Crystal & Symmetry & Theory & Energy above hull [meV/atom] & Cohesive energy [eV/atom] & Density [g/cm³] & Formation energy with spin-orbit coupling [eV/atom] \\
\hline
LaO$_{6}$TaTi & Pna2$_{1}$, no. 33 & r2SCAN & 0.0 & 7.21 & 6.80 & -3.475 \\